Simulation summary

HSE06 with spin–orbit coupling gives Cu3La3Sb4 in I-43d, No. 220 an intrinsic conductivity per unit relaxation time (σ/τ) at room temperature of 0.0012 ×10¹⁸ per Ω m s, an intrinsic conductivity per unit relaxation time (σ/τ) at T = 600 K of 0.14 ×10¹⁸ per Ω m s and an intrinsic conductivity per unit relaxation time (σ/τ) at T = 900 K of 0.86 ×10¹⁸ per Ω m s.

HSE06 with spin–orbit coupling predicts that Ca3SbAs in Pmmn, No. 59 has an intrinsic conductivity per unit relaxation time (σ/τ) at T = 600 K of 3.9e-05 ×10¹⁸ per Ω m s and an intrinsic conductivity per unit relaxation time (σ/τ) at T = 900 K of 0.0038 ×10¹⁸ per Ω m s.